compound & symmetry & case & method & result \\
\hline
Al1 Ca2 Fe1 O3 P1 & P4/nmm, tetragonal & - & HSE06 hybrid DFT & computed minimum direct band gap 1.09 eV \\
CuH10C10P2O2I & C2 & - & r2SCAN meta-GGA & RI for light linearly polarised in the direction θ = 24° (from z), φ = 0° (from x) 1.717; index of refraction for b-polarized light 1.907; RI for light linearly polarised in the direction θ = 66° (from z), φ = 180° (from x) 1.997 \\
Ir1 Rh4 Ta5 & P4/mmm, tetragonal & - & r2SCAN meta-GGA & average Bader volume of Ta 13.6 Å³; average Bader volume of Rh 17.5 Å³; average Bader volume of Ir 18.8 Å³ \\
InSb(110)/NaScO$_2$(10$\bar{1}$4) interface & - & - & r2SCAN+rVV10 with HSE06 band edges & barrier height for holes going from InSb to NaScO$_2$ 2.62 eV; barrier height for electrons going from NaScO$_2$ to InSb -3.08 eV \\
Co2 Sc2 Se5 & Cmc2$_1$, orthorhombic & - & r2SCAN+rVV10 & average volume per atom 23 Å^3/atom \\
CoGa$_{0.233}$Zr$_{0.767}$ & Pm$\bar{3}$m, cubic & randomly substituted solid solution & r2SCAN meta-GGA & average magnitude of the local Co spin moment (atomic spheres) 1.27 Bohr magnetons; average magnitude of the local Zr spin moment (atomic spheres) 0.23 Bohr magnetons \\
Ga1 Hf1 Ti2 & P4/mmm, tetragonal & - & r2SCAN meta-GGA & optical absorption per unit volume of a small spherical particle in water between 400 and 700 nm 15 μm²/μm³; optical absorption per unit volume of a small spherical particle in water between 700 and 1350 nm 4.4 μm²/μm³ \\
Ag1 Se2 Te3 Y6 & C2/m, monoclinic & - & r2SCAN+rVV10 & plasma energy 2.40 eV; rms electron group velocity at E$_F$ 3.78 ×10⁵ m/s; product of resistivity and mean free path 34.8 ×10⁻¹⁶ Ω m²; smallest principal plasma frequency 2.31 eV; maximum plasma frequency 2.46 eV; resistivity–mean free path product along the best axis 33.0 ×10⁻¹⁶ Ω m² \\